DFT results

PBEsol+DMFT predicts that Zr3NiO (#63) (under uniaxial strain of +0.5% in the [100] direction) has a Sommerfeld coefficient of 8.800 mJ/(mol K²). PBEsol+DMFT predicts that a film with its surfaces parallel to the (010) planes of LaRu2B2 (thickness ~9 Å, Nd replacing the outermost La atoms) has a Sommerfeld coefficient of 6.360 mJ/(mol K²). r2SCAN meta-GGA predicts that Ti2NbC (#12) has a formation energy relative to the convex hull of 80 meV/atom, a cohesive energy Ec of 6.34 eV per atom, a N(EF) of 0.82 per eV per atom, a band-structure Sommerfeld coefficient γ_band of 7.76 mJ/(mol K²) and a ρ of 5.83 g/cm^3. PBEsol+DMFT predicts that an isolated sheet of MoReSe4 (#59) (1-layer) has a Sommerfeld coefficient of 7.422 mJ/(mol K²). r2SCAN, harmonic predicts that WC-type OsB has a top-to-bottom frequency ratio of the lowest-lying gap in the r2SCAN phonon spectrum (set to 1 in the absence of a gap) of 1.94, a r2SCAN ZPE of 72.2 meV/atom and a r2SCAN phonon entropy Sph(298 K) of 36.2 J/(mol K). r2SCAN meta-GGA predicts that CaScGa2 (P4/mmm) has a formation energy relative to the convex hull of 52 meV/atom, a cohesive energy Ec of 3.50 eV per atom, a N(EF) of 0.48 per eV per atom, a band-structure Sommerfeld coefficient γ_band of 4.52 mJ/(mol K²) and a ρ of 4.39 g/cm^3. PET-OMAD-S (machine-learned potential) gives Mo3As2P (#155) an average linear thermal expansion coefficient at 300 K of 7.183 ppm/°C, a heat-capacity-weighted average of the mode Grüneisen parameters at 300 K of 1.654, an isobaric heat capacity at 300 K of 135.72 J/(mol K) and a third-law entropy at 298.15 K of 154.02 J/(mol K). r2SCAN meta-GGA gives Ti2SnN (#194) a formation energy relative to the convex hull of 9 meV/atom, a cohesive energy Ec of 5.51 eV per atom, a N(EF) of 0.72 per eV per atom, a band-structure Sommerfeld coefficient γ_band of 6.76 mJ/(mol K²), a ρ of 6.55 g/cm^3 and a SOC-corrected formation energy of -1.160 eV per atom.